La4GaTe3 [Cmmm], (010) surface
functional: RPBE
remark: on the La2GaTe side of (010), next to Ga and La
RPBE dissociative adsorption energy of N₂ (adjacent fragments): -2.68 eV